{"formula": "Sr2MgIr3As4", "sg": "P-4m2", "xc": "DFT (r2SCAN)", "interband ε2 (0.5 eV)": 53, "interband ε2 (0.75 eV)": 41, "interband ε2 (1 eV)": 29, "interband ε2 (1.25 eV)": 18, "interband ε2 (1.5 eV)": 12, "interband ε2 (2 eV)": 7.8}